Simulation summary

cubic ScNi (Pm-3m, no. 221) | r2SCAN | ħω_max: 36 meV
tetragonal Sc<sub>4</sub>AgGa<sub>3</sub> (P4/mmm, no. 123) | r2SCAN | ħω_max: 34 meV
orthorhombic Y<sub>2</sub>Ni<sub>2</sub>In (Cmmm, no. 65) | r2SCAN | ħω_max: 27 meV
tetragonal ordered Mg<sub>0.75</sub>Zn<sub>0.25</sub>Pd (I4/mmm, no. 139) | r2SCAN | ħω_max: 42 meV